Computed values

ZnIn2Te4 [I-4] | r²SCAN+rVV10 | constant-volume heat capacity (Cv, 50 K) 85.4 J/(mol K) | constant-volume heat capacity (Cv, 100 K) 137.2 J/(mol K) | constant-volume heat capacity (Cv, 200 K) 163.8 J/(mol K) | constant-volume heat capacity (Cv, 298 K) 169.4 J/(mol K) | constant-volume heat capacity (Cv, 600 K) 173.6 J/(mol K) | constant-volume heat capacity (Cv, 1000 K) 174.3 J/(mol K)
Cs3GeF7 [P4/mbm] | r²SCAN | constant-volume heat capacity (Cv, 50 K) 103 J/(mol K) | constant-volume heat capacity (Cv, 100 K) 156 J/(mol K) | constant-volume heat capacity (Cv, 200 K) 213 J/(mol K) | constant-volume heat capacity (Cv, 298 K) 239 J/(mol K) | constant-volume heat capacity (Cv, 600 K) 264 J/(mol K) | constant-volume heat capacity (Cv, 1000 K) 271 J/(mol K)
NiCoGeO4 [Imma] | r²SCAN+U | constant-volume heat capacity (Cv, 50 K) 11.9 J/(mol K) | constant-volume heat capacity (Cv, 100 K) 46.2 J/(mol K) | constant-volume heat capacity (Cv, 200 K) 101.5 J/(mol K) | constant-volume heat capacity (Cv, 298 K) 130.9 J/(mol K) | constant-volume heat capacity (Cv, 600 K) 161.0 J/(mol K) | constant-volume heat capacity (Cv, 1000 K) 169.4 J/(mol K)
Y3Ni4B4C3 [I4/mmm] | r²SCAN | constant-volume heat capacity (Cv, 50 K) 31 J/(mol K) | constant-volume heat capacity (Cv, 100 K) 109 J/(mol K) | constant-volume heat capacity (Cv, 200 K) 214 J/(mol K) | constant-volume heat capacity (Cv, 298 K) 266 J/(mol K) | constant-volume heat capacity (Cv, 600 K) 321 J/(mol K) | constant-volume heat capacity (Cv, 1000 K) 337 J/(mol K)
N6 W5 [No. 193] | r²SCAN | constant-volume heat capacity (Cv, 50 K) 21 J/(mol K) | constant-volume heat capacity (Cv, 100 K) 72 J/(mol K) | constant-volume heat capacity (Cv, 200 K) 145 J/(mol K) | constant-volume heat capacity (Cv, 298 K) 194 J/(mol K) | constant-volume heat capacity (Cv, 600 K) 249 J/(mol K) | constant-volume heat capacity (Cv, 1000 K) 264 J/(mol K)
KCuO2 (potassium cuprate(III)) [No. 63] | r²SCAN | constant-volume heat capacity (Cv, 50 K) 18.8 J/(mol K) | constant-volume heat capacity (Cv, 100 K) 41.6 J/(mol K) | constant-volume heat capacity (Cv, 200 K) 65.6 J/(mol K) | constant-volume heat capacity (Cv, 298 K) 78.8 J/(mol K) | constant-volume heat capacity (Cv, 600 K) 93.2 J/(mol K) | constant-volume heat capacity (Cv, 1000 K) 97.2 J/(mol K)
F6 Ge1 Ni1 [No. 163] | r²SCAN+U | constant-volume heat capacity (Cv, 50 K) 20.8 J/(mol K) | constant-volume heat capacity (Cv, 100 K) 64.8 J/(mol K) | constant-volume heat capacity (Cv, 200 K) 128.0 J/(mol K) | constant-volume heat capacity (Cv, 298 K) 158.4 J/(mol K) | constant-volume heat capacity (Cv, 600 K) 187.2 J/(mol K) | constant-volume heat capacity (Cv, 1000 K) 195.2 J/(mol K)
Sb2F7 [P21/m] | r²SCAN+rVV10 | constant-volume heat capacity (Cv, 50 K) 54.0 J/(mol K) | constant-volume heat capacity (Cv, 100 K) 107.1 J/(mol K) | constant-volume heat capacity (Cv, 200 K) 163.8 J/(mol K) | constant-volume heat capacity (Cv, 298 K) 189.9 J/(mol K) | constant-volume heat capacity (Cv, 600 K) 214.2 J/(mol K) | constant-volume heat capacity (Cv, 1000 K) 220.5 J/(mol K)
Ba2CrO4 [P21/c] | r²SCAN+U | constant-volume heat capacity (Cv, 50 K) 44.1 J/(mol K) | constant-volume heat capacity (Cv, 100 K) 86.8 J/(mol K) | constant-volume heat capacity (Cv, 200 K) 126.0 J/(mol K) | constant-volume heat capacity (Cv, 298 K) 144.9 J/(mol K) | constant-volume heat capacity (Cv, 600 K) 165.2 J/(mol K) | constant-volume heat capacity (Cv, 1000 K) 170.8 J/(mol K)
As1 Ba1 S4 Tl1 [No. 11] | r²SCAN+rVV10 | constant-volume heat capacity (Cv, 50 K) 70.0 J/(mol K) | constant-volume heat capacity (Cv, 100 K) 112.7 J/(mol K) | constant-volume heat capacity (Cv, 200 K) 148.4 J/(mol K) | constant-volume heat capacity (Cv, 298 K) 161.0 J/(mol K) | constant-volume heat capacity (Cv, 600 K) 170.8 J/(mol K) | constant-volume heat capacity (Cv, 1000 K) 172.9 J/(mol K)
Ag1 Cu1 O4 V1 [No. 62] | r²SCAN | constant-volume heat capacity (Cv, 50 K) 33.6 J/(mol K) | constant-volume heat capacity (Cv, 100 K) 71.4 J/(mol K) | constant-volume heat capacity (Cv, 200 K) 114.8 J/(mol K) | constant-volume heat capacity (Cv, 298 K) 136.5 J/(mol K) | constant-volume heat capacity (Cv, 600 K) 161.7 J/(mol K) | constant-volume heat capacity (Cv, 1000 K) 169.4 J/(mol K)
Cu1 F6 Ta1 [No. 148] | r²SCAN | constant-volume heat capacity (Cv, 50 K) 56.8 J/(mol K) | constant-volume heat capacity (Cv, 100 K) 102.4 J/(mol K) | constant-volume heat capacity (Cv, 200 K) 148.0 J/(mol K) | constant-volume heat capacity (Cv, 298 K) 169.6 J/(mol K) | constant-volume heat capacity (Cv, 600 K) 190.4 J/(mol K) | constant-volume heat capacity (Cv, 1000 K) 196.0 J/(mol K)
Co1 F6 Ru1 [No. 148] | r²SCAN+U | constant-volume heat capacity (Cv, 50 K) 29.6 J/(mol K) | constant-volume heat capacity (Cv, 100 K) 78.4 J/(mol K) | constant-volume heat capacity (Cv, 200 K) 137.6 J/(mol K) | constant-volume heat capacity (Cv, 298 K) 164.8 J/(mol K) | constant-volume heat capacity (Cv, 600 K) 189.6 J/(mol K) | constant-volume heat capacity (Cv, 1000 K) 196.0 J/(mol K)
Co1 Mg14 O16 V1 [No. 47] | r²SCAN+U | constant-volume heat capacity (Cv, 50 K) 19 J/(mol K) | constant-volume heat capacity (Cv, 100 K) 141 J/(mol K) | constant-volume heat capacity (Cv, 200 K) 438 J/(mol K) | constant-volume heat capacity (Cv, 298 K) 595 J/(mol K) | constant-volume heat capacity (Cv, 600 K) 739 J/(mol K) | constant-volume heat capacity (Cv, 1000 K) 774 J/(mol K)
Li5 O6 Tc1 [No. 12] | r²SCAN | constant-volume heat capacity (Cv, 50 K) 13 J/(mol K) | constant-volume heat capacity (Cv, 100 K) 62 J/(mol K) | constant-volume heat capacity (Cv, 200 K) 166 J/(mol K) | constant-volume heat capacity (Cv, 298 K) 221 J/(mol K) | constant-volume heat capacity (Cv, 600 K) 276 J/(mol K) | constant-volume heat capacity (Cv, 1000 K) 290 J/(mol K)
double perovskite cesium sodium yttrium fluoride (Cs2NaYF6) | r²SCAN | constant-volume heat capacity (Cv, 50 K) 82 J/(mol K) | constant-volume heat capacity (Cv, 100 K) 152 J/(mol K) | constant-volume heat capacity (Cv, 200 K) 209 J/(mol K) | constant-volume heat capacity (Cv, 298 K) 229 J/(mol K) | constant-volume heat capacity (Cv, 600 K) 244 J/(mol K) | constant-volume heat capacity (Cv, 1000 K) 247 J/(mol K)
AgRuO4 [I41/a] | r²SCAN | constant-volume heat capacity (Cv, 50 K) 37.2 J/(mol K) | constant-volume heat capacity (Cv, 100 K) 69.6 J/(mol K) | constant-volume heat capacity (Cv, 200 K) 102.0 J/(mol K) | constant-volume heat capacity (Cv, 298 K) 118.8 J/(mol K) | constant-volume heat capacity (Cv, 600 K) 138.6 J/(mol K) | constant-volume heat capacity (Cv, 1000 K) 145.2 J/(mol K)
F5 Fe1 Sr1 [No. 15] | r²SCAN+U | constant-volume heat capacity (Cv, 50 K) 37.8 J/(mol K) | constant-volume heat capacity (Cv, 100 K) 82.6 J/(mol K) | constant-volume heat capacity (Cv, 200 K) 130.9 J/(mol K) | constant-volume heat capacity (Cv, 298 K) 150.5 J/(mol K) | constant-volume heat capacity (Cv, 600 K) 168.0 J/(mol K) | constant-volume heat capacity (Cv, 1000 K) 172.2 J/(mol K)
τ-manganese aluminum (MnAl) | r²SCAN | constant-volume heat capacity (Cv, 50 K) 5.0 J/(mol K) | constant-volume heat capacity (Cv, 100 K) 21.2 J/(mol K) | constant-volume heat capacity (Cv, 200 K) 38.6 J/(mol K) | constant-volume heat capacity (Cv, 298 K) 44.4 J/(mol K) | constant-volume heat capacity (Cv, 600 K) 48.4 J/(mol K) | constant-volume heat capacity (Cv, 1000 K) 49.4 J/(mol K)
stannite-type CZGeS (Cu2ZnGeS4) | r²SCAN | constant-volume heat capacity (Cv, 50 K) 49.6 J/(mol K) | constant-volume heat capacity (Cv, 100 K) 104.0 J/(mol K) | constant-volume heat capacity (Cv, 200 K) 160.0 J/(mol K) | constant-volume heat capacity (Cv, 298 K) 180.0 J/(mol K) | constant-volume heat capacity (Cv, 600 K) 194.4 J/(mol K) | constant-volume heat capacity (Cv, 1000 K) 197.6 J/(mol K)
hP12-tungsten diboride (WB2) [No. 194] | r²SCAN | constant-volume heat capacity (Cv, 50 K) 6.0 J/(mol K) | constant-volume heat capacity (Cv, 100 K) 17.4 J/(mol K) | constant-volume heat capacity (Cv, 200 K) 34.5 J/(mol K) | constant-volume heat capacity (Cv, 298 K) 48.0 J/(mol K) | constant-volume heat capacity (Cv, 600 K) 65.7 J/(mol K) | constant-volume heat capacity (Cv, 1000 K) 71.1 J/(mol K)
N2 Zr3 [No. 71] | r²SCAN | constant-volume heat capacity (Cv, 50 K) 14.5 J/(mol K) | constant-volume heat capacity (Cv, 100 K) 46.0 J/(mol K) | constant-volume heat capacity (Cv, 200 K) 84.0 J/(mol K) | constant-volume heat capacity (Cv, 298 K) 102.0 J/(mol K) | constant-volume heat capacity (Cv, 600 K) 118.0 J/(mol K) | constant-volume heat capacity (Cv, 1000 K) 122.5 J/(mol K)
Ag1 Nb1 Rb2 S4 [No. 70] | r²SCAN+rVV10 | constant-volume heat capacity (Cv, 50 K) 83.2 J/(mol K) | constant-volume heat capacity (Cv, 100 K) 131.2 J/(mol K) | constant-volume heat capacity (Cv, 200 K) 170.4 J/(mol K) | constant-volume heat capacity (Cv, 298 K) 184.0 J/(mol K) | constant-volume heat capacity (Cv, 600 K) 195.2 J/(mol K) | constant-volume heat capacity (Cv, 1000 K) 197.6 J/(mol K)
Dy3 La1 S6 [No. 11] | r²SCAN | constant-volume heat capacity (Cv, 50 K) 67 J/(mol K) | constant-volume heat capacity (Cv, 100 K) 147 J/(mol K) | constant-volume heat capacity (Cv, 200 K) 213 J/(mol K) | constant-volume heat capacity (Cv, 298 K) 232 J/(mol K) | constant-volume heat capacity (Cv, 600 K) 245 J/(mol K) | constant-volume heat capacity (Cv, 1000 K) 248 J/(mol K)